First-principles data

- C32H26N2O2S4 in P-1: r2SCAN+rVV10 average net Bader charge per C atom 0.08 e, average net Bader charge per H atom 0.04 e, average net Bader charge per O atom -1.19 e, average net Bader charge per N atom -1.29 e, average net Bader charge per S atom 0.30 e
- LaPtTl in P-62m: r2SCAN imaginary dielectric function ε2 (interband only) at 0.5 eV 64, imaginary dielectric function ε2 (interband only) at 0.75 eV 32, imaginary dielectric function ε2 (interband only) at 1 eV 25, imaginary dielectric function ε2 (interband only) at 1.25 eV 27, imaginary dielectric function ε2 (interband only) at 1.5 eV 26, imaginary dielectric function ε2 (interband only) at 2 eV 17